| compound | space group | method | remark | result |
|---|---|---|---|---|
| ordered Ga₀.₂₅Al₀.₇₅As₀.₅Sb₀.₂₅P₀.₂₅ | Pm, monoclinic | SevenNet-0 (machine-learned potential) | - | cell volume V 192.8 Å³; number of atoms in the cell 8; volume per atom 24.10 Å³ |
| SrPdAs | P6₃/mmc, hexagonal | r2SCAN | - | cell volume V (Z = 2) 142.3 Å³ |
| Nb₃MoN₄ | P6̄m2, hexagonal | r2SCAN | - | unit cell volume (Z = 1) 84.08 Å³ |
| Hf₂Pt₂AlSb | I4̄2d, tetragonal | r2SCAN | - | unit cell volume 492.1 Å³; number of formula units Z 4 |
| La₂₄Al₇RhO₄₈ | Cm, monoclinic | PBEsol | - | unit cell volume (160 atoms) 2446 Å³; volume per atom 15.29 Å³ |
| CsCl-type MgAg | - | vdW-DF-C09 | - | volume of the conventional unit cell 35.54 Å³; number of atoms in the cell 2; volume per atom 17.77 Å³ |
| Ni₉Co₂O₁₂ | C2/m, monoclinic | r²SCAN+U | - | conventional cell volume 424.6 Å³; number of atoms in the cell 46 |
| Pr₃CCl₅ | C2/c, monoclinic | r²SCAN+rVV10 | - | volume of the unit cell 1881 Å³; number of atoms in the cell 72 |
| Ta2Cr3Fe | R-3m | SevenNet-0 (machine-learned potential) | - | unit cell volume (hexagonal axes) 246.0 Å³; number of formula units Z 3; volume per atom 13.67 Å³ |
| ZrPd₅Zn₄ | P4/mmm, tetragonal | SevenNet-0 (machine-learned potential) | doubtful: it relaxed to a cell whose proportions differ from the given one's by over 8% | conventional cell volume 153.9 Å³; number of atoms in the cell 10 |
| Pd₄Pt₃Cu | C2/m, monoclinic | r2SCAN | - | volume of the conventional unit cell (16 atoms) 235.0 Å³; volume per atom 14.69 Å³ |
| Pb₂TiReO₆ | C2/m, monoclinic | r2SCAN | - | unit-cell volume (Z = 2) 249.6 Å³ |
| Cu₃TaAs₂I₂ | Cmm2, orthorhombic | r2SCAN | - | unit cell volume 408.4 Å³; number of formula units Z 2 |
| Sc₂In | P6₃/mmc, hexagonal | WC | - | unit cell volume 134.8 Å³; number of formula units Z 2; volume per atom 22.46 Å³ |
| In₄NP₂As | Pm, monoclinic | PET-OMAD-S (machine-learned potential) | - | unit cell volume 185.6 Å³; number of formula units Z 1; volume per atom 23.20 Å³ |
| TaRuNiCo | Pmmm, orthorhombic | LDA | - | unit cell volume (Z = 1) 49.50 Å³ |
| VCoB | P6̄2m, hexagonal | PBE | - | unit cell volume (Z = 3) 85.68 Å³ |
| rock-salt ZrN | - | r2SCAN | - | cell volume (Z = 4) 96.45 Å³; volume per atom 12.06 Å³ |
| Yb₂ZrS₄ | C2/m, monoclinic | r2SCAN | - | volume of the unit cell (14 atoms) 322.0 Å³; volume per atom 23.00 Å³ |
| Fr₂In₄O₇ | P3̄1m, trigonal | r2SCAN | - | volume of the conventional unit cell (13 atoms) 217.5 Å³ |
| HgInGaTe₄ | I4̄, tetragonal | r2SCAN | - | conventional cell volume (14 atoms) 478.7 Å³; volume per atom 34.19 Å³ |
| VOCl₂ | C2/c, monoclinic | r²SCAN+U+rVV10 | - | conventional cell volume (Z = 4) 298.2 Å³ |
| ZnInGaZrN₄ | Pm, monoclinic | optB88-vdW | - | cell volume (Z = 1) 112.6 Å³; volume per atom 14.07 Å³ |
| Ni₂Pt₃ | Cmmm, orthorhombic | r2SCAN | - | unit cell volume (Z = 4) 272.8 Å³ |
| Pd₄InBi₇ | P4̄3m, cubic | r2SCAN | - | conventional cell volume 309.7 Å³; number of formula units Z 1 |
| NiFeO₃ | R32, rhombohedral | PBE | - | cell volume V (hexagonal axes) 280.5 Å³; number of atoms in the cell 30 |
| C₇H₉Br₄NTi | Aea2, orthorhombic | r²SCAN+rVV10 | - | unit cell volume 1243 Å³; number of formula units Z 4; volume per atom 14.13 Å³ |
| MgO₂ | I4/mcm, tetragonal | r2SCAN | - | cell volume V (Z = 4) 103.2 Å³ |
| perovskite CaTaO₂N | - | HSE06 | - | volume of the conventional unit cell 243.0 Å³; number of atoms in the cell 20 |
| Ir₅Ni₇ | P3m1, trigonal | PBEsol | - | unit cell volume (12 atoms) 146.8 Å³ |
| SiBr₄ | C2/c, monoclinic | LDA | - | unit cell volume 546.4 Å³; number of atoms in the cell 20 |
| SrLa₂O₄ | C2/m, monoclinic | rVV10 | doubtful: two programs disagree under rVV10 | unit cell volume (28 atoms) 520.4 Å³ |